* In5PSb4 (space group No. 160): MACE-MPA-0 (machine-learned potential) lowest zone-centre optic mode frequency (negative when imaginary) 25.57 cm⁻¹
* cubic antiperovskite Ca3GeO (space group Pm-3m), at 8 GPa: MACE-MPA-0 (machine-learned potential) lowest zone-centre optic mode frequency (negative when imaginary) 109.0 cm⁻¹